Simulation summary

[AM05] dititanium carbide (Ti2C) (P-3m1): unit cell volume = 38.90 Å³, number of formula units Z = 1
[r²SCAN0] holmium manganite (HoMnO3) (P63cm): cell volume = 361.8 Å³, number of formula units Z = 6
[rVV10] Mo2 S1 Se2 Te1 (C2/m): unit-cell volume = 529.7 Å³, number of formula units Z = 4, volume per atom = 22.07 Å³
[LDA] Hf2FeIn (P4/mmm) (remark: doubtful: it relaxed to a cell whose proportions differ from the given one's by over 8%): unit-cell volume (4 atoms) = 69.92 Å³